## Th4Ni2C5 [P2/m]
the RPA on the volume (on r2SCAN's orbitals) results
RPA equilibrium volume: 16.18 Å3/atom

## Li5AsO [Pna21, no. 33]
the RPA on the volume (on r2SCAN's orbitals) results
RPA equilibrium volume: 12.76 Å3/atom